Within r²SCAN+U, orthorhombic EuAuIn₄ (Cmcm) is found to have an average europium spin moment with its induced spin polarisation included of 7.07 μ_B.
Within DFT (r2SCAN), the interface between Zr₃Ni and a-HfSiO₄ (remark: a learned potential made the glass; this method failed a lab check: effective work function on HfO₂) is found to have an effective metal work function of 3.983 eV.
Within r²SCAN + SOC, LiZn2F5 (Cmcm) is found to have a valence-band spin splitting of 0.00 meV, a VB spin-splitting coefficient α of 0.00 eV Å, a conduction-band spin splitting of 0.00 meV and a conduction-band spin-splitting coefficient α of 0.00 eV Å.
Within HSE06 + SOC, SrBiO3 (R-3c) is found to have a S_undoped(300 K) with DOS scattering of 3 uV/K, a S_undoped(600 K) with DOS scattering of 3 uV/K and a S_undoped(900 K) with DOS scattering of 3 uV/K.
Within DFT (r2SCAN), FePt2 (I4/mmm) is found to have a relative change in magnetic moment per unit volumetric strain, (dM/M)/(dV/V) of 0.36 and a bulk modulus of elasticity of 233 GPa.
Within hybrid DFT (HSE06), the Vac_Ca–Y_Ca pair in alpha-calcium fluoride (remark: the host may rearrange around v_Ca(0)) is found to have a binding energy of the complex (neutral pair from neutral constituents, energy cost of separating the pair) of 7.98 eV.
Within HSE06 + SOC, holes in diaspore (AlO(OH)) (Pnma) is found to have a Seebeck coefficient S at T = 600 K and doping concentration 1e+18 cm⁻³ of 734 uV/K, a Seebeck coefficient S at T = 600 K and doping concentration 1e+19 cm⁻³ of 536 uV/K, a Seebeck coefficient S at T = 600 K and doping concentration 1e+20 cm⁻³ of 340 uV/K and a Seebeck coefficient S at T = 600 K and doping concentration 1e+21 cm⁻³ of 159 uV/K.
monoclinic chromium(II) fluoride (P2₁/c) was studied in r²SCAN+U, where its K/G equals 3.08, its longitudinal sound velocity vL equals 4.97 km s⁻¹, its transverse wave speed cT equals 2.37 km s⁻¹, its vm equals 2.66 km s⁻¹, its TD equals 337 K and its theoretical minimum κL equals 0.97 W/mK.
tetragonal Ni₆SiS₂ (I4mm) was studied in DFT (r2SCAN), where its ρλ along the worst axis equals 140 ×10⁻¹⁶ Ω m².
Within DFT (PBEsol), tetragonal Zr₆Ru₂Li₃Zn (I4mm) is found to have a bulk modulus B0 of 95 GPa.
Within DFT (r2SCAN), tetragonal Mn₄GaS₅ (I4/m) is found to have a largest atomic magnetic moment of 4.28 μ_B, a μ_0M_s of 0.00 T, an absolute value of the spin polarization at EF of 0.00 % and an E(lowest non-FM order) − E(FM) of -75 meV per magnetic atom.
The (101) face of tetragonal LaRu₂Ge₂ (I4/mmm) (terminated by Ge over Ru) was studied in DFT (r2SCAN), where its mean of the two principal surface stresses (tension positive) equals 0.6 N/m.
triclinic BaAu₂Te₂S₆ (P1̄) was studied in r²SCAN+rVV10, where its mean Bader effective charge QB of Ba equals 1.53 e, its mean Bader effective charge QB of Au equals 0.15 e, its mean Bader effective charge QB of Te equals 1.22 e and its mean Bader effective charge QB of S equals -0.71 e.
monoclinic AgVAsO₆ (C2/c) was studied in DFT (r2SCAN), where its C44 equals 32.6 GPa, its C55 equals 36.3 GPa, its C66 equals 65.6 GPa, its C15 equals 17.0 GPa, its C25 equals 2.6 GPa and its C35 equals 18.1 GPa.
Within r²SCAN+U, SrLaCoRuO6 (Pc) is found to have a strontium electric field gradient (Vzz) of -4.06 ×10²¹ V/m², a η of the EFG at Sr of 0.61, a Sr quadrupolar coupling magnitude of 29.9 MHz, a Sr NQR frequency ν_NQR (highest line) of 4.83 MHz, a lanthanum electric field gradient (Vzz) of -9.65 ×10²¹ V/m² and a η of the EFG at La of 0.45.
Within vdW-DF-cx, chalcopyrite cadmium tin arsenide (I4̄2d) is found to have a bulk modulus B0 of 53 GPa.